1. monoclinic Ge7S2Se2Te3 in C2/m: optB88-vdW volume of the unit cell 703.0 Å³, number of formula units Z 2
2. rhombohedral Sb2SeTe2 in R3m: DFT (LDA) volume of the unit cell (hexagonal axes) 438.4 Å³, number of atoms in the cell 15
3. hexagonal Sc2Gd in P6/mmm: DFT-PBE volume of the unit cell 81.09 Å³, number of formula units Z 1
4. CuAu-ordered Ga0.5Al0.5N: MACE-MPA-0 (machine-learned potential) volume of the unit cell (4 atoms) 44.62 Å³
5. FeSi2 in I4/mmm: r2SCAN+rVV10 volume of the unit cell (Z = 2) 71.35 Å³
6. trigonal Sr3SeS2 in P-3m1: DFT-PBEsol (remark: doubtful: it relaxed to a cell whose proportions differ from the given one's by over 8%) volume of the unit cell (6 atoms) 165.6 Å³, volume per atom 27.61 Å³
7. trigonal Pb2GaLiO6 in P-31m: MACE-MPA-0 (machine-learned potential) volume of the unit cell (10 atoms) 123.6 Å³
8. monoclinic V2W2CN3 in Pm: DFT-PBEsol volume of the unit cell 74.88 Å³, number of formula units Z 1